Computed values

* monoclinic potassium sodium scandium bromide (K2NaScBr6) (P21/c): r2SCAN+rVV10 electron density of states mass 9.9 m_e, effective density of conduction states at 300 K 7.8e+20 per cm³, distance to the next conduction band 0.00 eV, hole mass 12 m_e, hole density of states mass 15 m_e, effective density of valence states at 300 K 1.4e+21 per cm³